Simulation summary

We ran r2SCAN+rVV10 on SiB4 (Cmc2_1, no. 36) and found that its calculated density is 2.52 g/cm^3 and its atomization energy per atom is 5.88 eV per atom. Experiment gives SiB4 (boron-carbide type, R-3m) a density of 2.44 g/cm³ (300 K, pycnometric).
We ran r2SCAN+rVV10 on glassy As29Ge28Te23Se20 (remark: a learned potential made the glass) and found that its mass density (ρ) is 4.913 g/cm^3, its modulus of elasticity is 23.747 GPa, its average coordination number Z is 2.850, its mean bond distance is 2.521 Å and its per-atom formation energy is 0.003 eV per atom.
We ran r²SCAN on MnB4 (Pnnm) and found that its calculated density is 4.52 g/cm^3, its energy above the convex hull of competing phases is -31 meV/atom, its atomization energy per atom is 5.81 eV per atom and its electronic density of states at the Fermi level N(EF) is 0.05 per eV per atom. In the lab, MnB4 (C2/m) shows a density of 4.45 g/cm³ (X-ray density).
When MgK4P14 (P2/c, no. 13) is calculated with LAK, the calculated density is 1.89 g/cm^3 and the energy above the convex hull of competing phases is 17 meV/atom.